First-principles data

KCmSe2 [R-3m]
functional: r2SCAN+rVV10 shifted to the HSE06 gap
ordinary refractive index at 589 nm: 2.60
refractive index n in the crystallographic c direction at λ = 589 nm: 2.37

CsScGeBr6 [P312]
functional: r2SCAN+rVV10 shifted to the HSE06 gap
ordinary refractive index at 589 nm: 2.02
refractive index n in the crystallographic c direction at λ = 589 nm: 1.92

WMoTe2Se2 [P3m1]
functional: r2SCAN shifted to the HSE06 gap with spin–orbit coupling
ordinary refractive index at 589 nm: 4.61
refractive index n in the crystallographic c direction at λ = 589 nm: 3.66

Cs3YAc2S6 [C2/m]
functional: r2SCAN+rVV10 shifted to the HSE06 gap
n(589 nm, E ⊥ ab): 2.14
n (E ∥ b, λ = 589 nm): 2.21
refractive index along the a axis at 589 nm: 2.21